formula & symmetry & method & remark & result \\
\hline
monoclinic SrGaRuO5 & C2/c, monoclinic & DFT-r2SCAN & not an altermagnet & spin polarisation of the current along its most favourable direction 0.00 %; maximum altermagnetic spin splitting 0.00 eV; average altermagnetic (AM) splitting of opposite-spin bands 0.000 eV \\
CrNb2O6 & P42/mnm & r2SCAN+U & - & spin polarisation of the current along its most favourable direction 0.00 %; maximum altermagnetic spin splitting 0.00 eV; average altermagnetic (AM) splitting of opposite-spin bands 0.000 eV; stabilization energy of the best altermagnetic state over the best non-altermagnetic state -1.4 meV per magnetic atom \\
tetragonal PtTcO4 & I4_1md, tetragonal & DFT-r2SCAN & - & spin polarisation of the current along its most favourable direction 28 %; maximum altermagnetic spin splitting 0.61 eV; average altermagnetic (AM) splitting of opposite-spin bands 0.114 eV; stabilization energy of the best altermagnetic state over the best non-altermagnetic state 6.7 meV per magnetic atom \\